formula, symmetry, method, remark, result
Tm₂Ni₃Si₅, #72, DFT-r2SCAN, -, absorption of a small sphere in water (400 to 700 nm) 13 μm²/μm³; absorption of a small sphere in water (700 to 1350 nm) 5.9 μm²/μm³
Y₂SiSe, #166, optB86b-vdW, doubtful: it includes the strain energy of another functional's geometry, energy of formation -1.4 eV per atom
Sc₆Mn₂Ga, #71, DFT-r2SCAN, -, states at the Fermi level per eV per atom of its element (Sc 3d) 0.83; states at the Fermi level per eV per atom of its element (Mn 3d) 0.69; states at the Fermi level per eV per atom of its element (Ga 4s) 0.015; states at the Fermi level per eV per atom of its element (Ga 4p) 0.23
TiNbC, #166, DFT-r2SCAN, -, quadrupole coupling size (Nb) 11.7 MHz; highest NQR line (Nb) 1.96 MHz; field gradient Vzz (C) 0.53 ×10²¹ V/m²; field gradient's asymmetry (C) 0.00